- monoclinic Ga3BN4 in No. 8: r2SCAN maximum clamped-ion Pockels coefficient 0.70 pm/V
- tetragonal ordered Ba0.5Sr0.5HfO3 in No. 121: r2SCAN maximum clamped-ion Pockels coefficient 0.15 pm/V
- orthorhombic SrBi2Ta2O9 in No. 41: r2SCAN maximum clamped-ion Pockels coefficient 1.03 pm/V
- orthorhombic La3SbS6 in No. 36: r²SCAN and r²SCAN+rVV10 maximum clamped-ion Pockels coefficient 3.82 pm/V
- monoclinic CaTi2F10 in No. 5: r2SCAN maximum clamped-ion Pockels coefficient 0.17 pm/V